formula	space group	functional	electronic specific heat coefficient C<sub>el</sub>/T [mJ/(mol K²)]
Y2Rh4AlGa3	Amm2	PBEsol+DMFT	12.54
ruthenium telluride Ru<sub>2</sub>Te	No. 194	PBEsol+DMFT	8.964
intermetallic Nb<sub>2</sub>Mn<sub>3</sub>Al	No. 65	PBEsol+DMFT	56.556
intermetallic Ta<sub>5</sub>Co	No. 12	PBEsol+DMFT	11.298